{"compound": "HgZn3Te4", "space_group": "Pmn21", "system": "interstitial Se", "method": "the study of a defect in DD-RSH-CAM (with r2SCAN+rVV10's lattice and size correction)", "donor ionisation energy E_C − E_D calculated with DD-RSH-CAM [eV]": 1.87, "DD-RSH-CAM acceptor transition level of the defect relative to the valence band maximum [eV]": 1.90, "distance of the deepest charge transition level from the closer band edge, calculated with DD-RSH-CAM [eV]": 0.22}
{"compound": "wurtzite ZnO", "space_group": "P63mc", "system": "Cu on Zn's site", "method": "the study of a defect in DD-RSH-CAM (with r2SCAN's lattice and size correction)", "donor ionisation energy E_C − E_D calculated with DD-RSH-CAM [eV]": 3.19, "distance of the deepest charge transition level from the closer band edge, calculated with DD-RSH-CAM [eV]": 0.73}
{"compound": "BaIn2O4", "space_group": "P21/c", "system": "Cu interstitial defect (Cu_i)", "method": "a hydrogen-like model (on r2SCAN's band mass)", "remark": "a hydrogen-like estimate", "donor ionisation energy E_C − E_D calculated with DD-RSH-CAM [eV]": 0.01}
{"compound": "Ta3O6N", "space_group": "Cm", "system": "Hf on Ta's site", "method": "the study of a defect in DD-RSH-CAM (with r2SCAN's lattice and size correction)", "donor ionisation energy E_C − E_D calculated with DD-RSH-CAM [eV]": 2.62, "DD-RSH-CAM acceptor transition level of the defect relative to the valence band maximum [eV]": 1.58, "distance of the deepest charge transition level from the closer band edge, calculated with DD-RSH-CAM [eV]": 1.58}